formula, space group, theory, result
Li₂CrUSe₄, "P2/m, monoclinic", r2SCAN meta-GGA, plasma frequency 0.92 eV; rms Fermi velocity 1.70 ×10⁵ m/s; resistivity times mean free path 108 ×10⁻¹⁶ Ω m²; lowest plasma frequency 0.56 eV; highest plasma frequency 1.11 eV; resistivity times mean free path along best axis 81.4 ×10⁻¹⁶ Ω m²
ZnInPS, "R3m, rhombohedral", r2SCAN meta-GGA, mean on site force constant (Zn) 82 N/m; mean on site force constant (In) 167 N/m; mean on site force constant (P) 196 N/m; mean on site force constant (S) 113 N/m